[DFT-PBEsol] ZnCu2Al2Se6 in P1: volume of the unit cell (11 atoms) = 244.0 Å³
[DFT-r2SCAN] Ga₅Ni₂Y in Immm: volume of the unit cell (16 atoms) = 255.4 Å³, volume per atom = 15.96 Å³
[SevenNet-l3i5 (machine-learned potential)] GaZnMgY₃ in Cm: volume of the unit cell = 289.0 Å³, number of formula units Z = 2, volume per atom = 24.08 Å³
[DFT-PBEsol] VZrO₄ in Pmc2₁: volume of the unit cell = 209.1 Å³, number of atoms in the cell = 12
[PBE+D3(BJ)] Ga₂TeSe in P-6m2: volume of the unit cell = 218.3 Å³, number of formula units Z = 2, volume per atom = 27.28 Å³
[DFT-PBE] Os₅Zr₄Si₃ in Amm2: volume of the unit cell = 390.7 Å³, number of formula units Z = 2
[PET-OMAD-S+D3(BJ) (machine-learned potential)] ZnS (zinc(II) sulfide) in P3m1: volume of the unit cell = 523.0 Å³, number of formula units Z = 14, volume per atom = 18.68 Å³
[rMS-RPBEl] Au₃Mg in I4/mmm: volume of the unit cell (8 atoms) = 136.9 Å³